Computed values

Compound	Space group	Functional	Result
YbSbO4	I41md, tetragonal	HSE06 hybrid DFT	volume of the unit cell (Z = 4) 309.8 Å³
Bi2Te2Se	C2/m, monoclinic	optB86b-vdW	unit cell volume (Z = 2) 326.9 Å³
KHI2	I4/mcm, tetragonal	DFT-LDA	unit-cell volume 488.9 Å³; number of atoms in the cell 16; volume per atom 30.56 Å³
GaBiK2I6	R3, rhombohedral	r²SCAN+rVV10	unit cell volume (hexagonal axes) 1299 Å³; number of atoms in the cell 30
Ba2SiGeO6	P21	MACE-MPA-0 (machine-learned potential)	conventional cell volume (20 atoms) 346.2 Å³
CrMnC2	Amm2, orthorhombic	PET-OMat-S (machine-learned potential)	volume of the conventional unit cell 62.92 Å³; number of formula units Z 2
InZrSc2	P4/mmm, tetragonal	PET-OMat-S (machine-learned potential)	volume of the conventional unit cell (4 atoms) 92.90 Å³; volume per atom 23.22 Å³
CdZnCa2Ba2S6	Amm2, orthorhombic	r2SCAN meta-GGA	conventional cell volume 609.1 Å³; number of formula units Z 2
CSi7	Cm, monoclinic	PET-OMat-S (machine-learned potential)	volume of the unit cell (16 atoms) 279.8 Å³; volume per atom 17.49 Å³
MoTa4Zr	Amm2, orthorhombic	MACE-MPA-0 (machine-learned potential)	cell volume 220.2 Å³; number of atoms in the cell 12
AgPtMg2	Pmmm, orthorhombic	GGA-PBEsol	unit cell volume 66.04 Å³; number of atoms in the cell 4
EuTe (europium(II) telluride)	Fm-3m, cubic	r²SCAN+rVV10	unit-cell volume (Z = 4) 273.9 Å³